Simulation summary

compound; space group; functional; result
MoW; C2/m, No. 12; PBEsol; "cell volume V 248.3 Å³; number of formula units Z 8"
Bi2Sr3Se6; R-3m, No. 166; r2SCAN; "cell volume V (hexagonal axes, Z = 3) 1009 Å³; volume per atom 30.57 Å³"
perovskite barium stannate; -; SevenNet-l3i5 (machine-learned potential); cell volume V (Z = 1) 73.43 Å³
Pd3Co3Fe2; P-4m2, No. 115; EAM (force field); cell volume V (8 atoms) 102.6 Å³
InGaAsSb; R3m; MACE-MPA-0 (machine-learned potential); "cell volume V (hexagonal axes) 362.2 Å³; number of atoms in the cell 12"
Sc6C3Se2; C2/m; r2SCAN; cell volume V (22 atoms) 379.7 Å³
BaCaZr2O6; P4/mmm; LDA; cell volume V (10 atoms) 138.9 Å³
VMoAl2N4; P3m1, No. 156; MACE-MPA-0 (machine-learned potential); cell volume V (8 atoms) 73.41 Å³
MnPtCuGa; F-43m; r2SCAN; "cell volume V 223.7 Å³; number of atoms in the cell 16"
Ce3Ga3Ge2O10S3; P-62c; vdW-DF-cx; "cell volume V 646.4 Å³; number of atoms in the cell 42; volume per atom 15.39 Å³"
B2 GaRu; Pm-3m, No. 221; r2SCAN; "cell volume V (Z = 1) 26.96 Å³; volume per atom 13.48 Å³"
rubidium dibromoiodide (RbIBr2); C2/m, No. 12; r2SCAN; "cell volume V 305.6 Å³; number of formula units Z 2; volume per atom 38.20 Å³"
WScO4; I41/a, No. 88; PBEsol; "cell volume V (Z = 4) 257.8 Å³; volume per atom 10.74 Å³"
GaBP2; P-4m2, No. 115; MACE-MPA-0 (machine-learned potential); cell volume V (Z = 1) 62.30 Å³
Cu5LaAs3; Cmcm, No. 63; r2SCAN; cell volume V (36 atoms) 591.1 Å³
In3Ag5O4; P2; r2SCAN; cell volume V (12 atoms) 226.2 Å³
NiCo4B; Cmcm, No. 63; r2SCAN; "cell volume V 240.0 Å³; number of atoms in the cell 24; volume per atom 10.00 Å³"
Ni4Pd2Co3Fe3; Cm, No. 8; EAM (force field); "cell volume V 285.2 Å³; number of formula units Z 2"
NaLiCO3; C2/m; r2SCAN; "cell volume V 228.7 Å³; number of atoms in the cell 24"
wurtzite indium phosphide; -; r2SCAN+D3(BJ); "cell volume V (Z = 2) 101.5 Å³; volume per atom 25.37 Å³"
Co2V3Ta; Fmm2, No. 42; PBEsol; "cell volume V 311.0 Å³; number of formula units Z 4"
Be2H2Se; I-42d, No. 122; r2SCAN; "cell volume V (20 atoms) 214.4 Å³; volume per atom 10.72 Å³"
LuHCl2; P63/mmc, No. 194; r2SCAN+rVV10; "cell volume V 146.7 Å³; number of atoms in the cell 8"
LuAgO; P4/nmm; HSE06; "cell volume V 107.0 Å³; number of formula units Z 2"